When Ce₂GaAl₄Si (Amm2) is calculated with SevenNet-l3i5 (machine-learned potential) (remark: doubtful: it relaxed to a cell whose proportions differ from the given one's by over 8%), the B0 is 80 GPa.
When NdAuAs₂ (Pnma) is calculated with r2SCAN meta-GGA, the B0 is 73 GPa.
We ran PET-OMat-S (machine-learned potential) on RbTlZn₂P₂ (P3̄m1) and found that its B0 is 36 GPa.
We ran r2SCAN meta-GGA on Ti6FeSb2 (P-62m) and found that its B0 is 123 GPa.
We ran r2SCAN meta-GGA on Gd₂(C₂O₄)(HPO₃)₂·4H₂O (P1̄) and found that its B0 is 45 GPa.
We ran r2SCAN meta-GGA on La3Y2In (P-1) and found that its B0 is 36 GPa.
We ran r2SCAN meta-GGA on Li2SrBr4 (Cmc21) and found that its B0 is 25 GPa.
We ran r2SCAN+rVV10 on PtIn₂Bi₂Se₂ (C2/m) and found that its B0 is 56 GPa.
We ran PET-OMAD-S (machine-learned potential) on Be₆ZnS₂Se₅ (R3m) and found that its B0 is 77 GPa.
We ran r2SCAN meta-GGA on SrAg₂Si₂ (I4/mmm) and found that its B0 is 78 GPa.
When ordered Sn₀.₅Ge₀.₅Se₀.₅S₀.₂₅Te₀.₂₅ (Pm) is calculated with rev-vdW-DF2, the B0 is 26 GPa.
When Ba2TaAs3 (Cmcm) is calculated with r2SCAN+rVV10, the B0 is 53 GPa.